DFT-r2SCAN gives DyTlTe<sub>4</sub> in No. 125 (remark: 4f moments left out) a magnetic moment of 0.00 μB/formula unit.
DFT-r2SCAN predicts that MoLa<sub>2</sub>N<sub>3</sub> in No. 12 has a magnetic moment of 0.00 μB/formula unit.
DFT-r2SCAN predicts that Ca<sub>2</sub>Li<sub>3</sub>PN<sub>4</sub> in No. 11 has a magnetic moment of 0.00 μB/formula unit.
PBE+U predicts that IrFeBa<sub>2</sub>O<sub>6</sub> in No. 164 has a magnetic moment of 0.84 μB/formula unit.